BaSr5Mg4 (space group P4/mmm) by DFT-r2SCAN => μ_Ba 0.07 μ_B
Rb4La3CeO8 (space group R-3m) by r²SCAN+U => μ_Ce 0.93 μ_B
Co5Ir (space group Cmmm) by DFT-r2SCAN => μ_Ir 0.84 μ_B
ZnMn3O7 (space group R-3) by r²SCAN+U+rVV10 => μ_Mn 2.61 μ_B
CaMoF5 (space group C2/c, monoclinic) by r²SCAN+U => μ_Mo 1.71 μ_B
Cr4TiTe8 (space group P-3m1, trigonal) by r²SCAN+rVV10 => μ_Ti -0.23 μ_B
ScFeCo2 (space group R-3m) by DFT-r2SCAN => μ_Co 1.68 μ_B
Sr2FeIrO6 (space group P21/c) by r²SCAN+U => μ_Fe 3.93 μ_B, μ_Ir 0.94 μ_B
PuIBrCl (space group Imm2, orthorhombic) by r²SCAN+rVV10 => μ_Pu 4.74 μ_B, μ_I -0.05 μ_B, μ_Br -0.04 μ_B
NaCeSn2Cl8 (space group P-1, triclinic) by r²SCAN+U => μ_Ce 0.99 μ_B
Cs2PaBr2Cl4 (space group C2/m) by r²SCAN+rVV10 => μ_Pa 0.92 μ_B
NaHg2MnCl8 (space group P-1, triclinic) by r²SCAN+U+rVV10 => μ_Mn 3.76 μ_B
Fr2CuCr4O14·2H2O (space group P-1) by r²SCAN+U => μ_Cu 0.75 μ_B
Cs2KPuBr6 (space group Fm-3m, cubic) by r²SCAN+U => μ_Pu 4.79 μ_B
Sc5Sb (space group Cmmm, orthorhombic) by DFT-r2SCAN => μ_Sb -0.05 μ_B
Na3Rh2VS6 (space group C2/m, monoclinic) by DFT-r2SCAN => μ_V 1.74 μ_B